DFT results

When W2MoS2Se2Te2 (#156) is calculated with PBEsol+DMFT, the largest lasting magnetic moment of any d shell in the paramagnetic regime is 0.000 Bohr magnetons, the highest instantaneous on-site magnetic moment of the d electrons is 1.760 Bohr magnetons and the quasiparticle mass renormalisation is 1.012.